First-principles data

Pd$_2$Ir$_2$Co (I4/mmm) by optPBE-vdW => cell volume (Z = 2) 141.9 Å³, volume per atom 14.19 Å³
WC-type hafnium nitride by GGA-PBE => unit cell volume 23.92 Å³, number of atoms in the cell 2